{"formula": "rhombohedral Cr3MoRu2", "sg": "R-3m, rhombohedral", "xc": "revTPSS", "remark": "doubtful: it includes the strain energy of another functional's geometry", "Cr2Ru–Mo2Ru mixing energy (Fd-3m endmembers as reference) [meV atom⁻¹]": 31.55}